r2SCAN gives CaAg2O4 in I41/a an entropy of lattice vibrations at 50 K of 8.4 J/(mol K), an entropy of lattice vibrations at 100 K of 35.0 J/(mol K), an entropy of lattice vibrations at 200 K of 93.8 J/(mol K), an entropy of lattice vibrations at 298 K of 143.5 J/(mol K), an entropy of lattice vibrations at 600 K of 250.6 J/(mol K) and an entropy of lattice vibrations at 1000 K of 336.0 J/(mol K).